r²SCAN+rVV10 gives C₃H₉Cl₄SSb in C2/c a hydrogen 1s band centre (filled states only, valence band top at zero) of -5.41 eV, a number of 3p electrons per sulfur atom in filled states of 3.6, a number of 3p electrons per chlorine atom in filled states of 5.5 and a chlorine 3p band centre (filled states only, valence band top at zero) of -2.13 eV. r²SCAN+U+rVV10 predicts that Tl4VCl6 in P4/mnc has a chlorine 3p band centre (filled states only, valence band top at zero) of -3.26 eV. r2SCAN meta-GGA gives Ca₃Ge₂As₄ in P2₁/c an arsenic 4p band centre (filled states only, valence band top at zero) of -2.05 eV. r²SCAN+rVV10 predicts that C₈H₁₆Cl₂S₂Se in C2/c has a chlorine 3p band centre (filled states only, valence band top at zero) of -2.16 eV. r²SCAN+rVV10 gives GaGeBr in Cmcm a germanium 4p band centre (filled states only, valence band top at zero) of -3.41 eV, a number of 4p electrons per bromine atom in filled states of 5.2 and a bromine 4p band centre (filled states only, valence band top at zero) of -4.26 eV. r²SCAN+rVV10 gives CsTl₃Cl₆ in P2₁/c a chlorine 3p band centre (filled states only, valence band top at zero) of -1.64 eV. r²SCAN+rVV10 predicts that Rb₂SiTe₃ in C2/m has a tellurium 5p band centre (filled states only, valence band top at zero) of -1.51 eV. r²SCAN+rVV10 gives KLiPbSe₂ in C2/m a selenium 4p band centre (filled states only, valence band top at zero) of -1.46 eV. r²SCAN+rVV10 predicts that KLi₂AcAs₂ in P3̄m1 has an arsenic 4s band centre (filled states only, valence band top at zero) of -9.21 eV, a number of 4p electrons per arsenic atom in filled states of 4.4 and an arsenic 4p band centre (filled states only, valence band top at zero) of -1.19 eV. r²SCAN+rVV10 predicts that Tl₃LaSb₂Te₆ in C2/m has a tellurium 5p band centre (filled states only, valence band top at zero) of -2.15 eV. r²SCAN+rVV10 predicts that K2Cu2PaTe4 in C2/m has a protactinium 5f band centre (filled states only, valence band top at zero) of -0.71 eV, a number of 5s electrons per tellurium atom in filled states of 1.7, a tellurium 5s band centre (filled states only, valence band top at zero) of -11.34 eV, a number of 5p electrons per tellurium atom in filled states of 4.7 and a tellurium 5p band centre (filled states only, valence band top at zero) of -2.95 eV. r²SCAN+rVV10 predicts that Fr2KSbBr6 in Fm-3m has a bromine 4p band centre (filled states only, valence band top at zero) of -1.77 eV.